Computed values

* RbNaMoO4 (No. 143): r2SCAN unit cell volume 242.2 Å³, number of formula units Z 2
* Al3NAs2 (No. 156): PBEsol unit cell volume (6 atoms) 109.7 Å³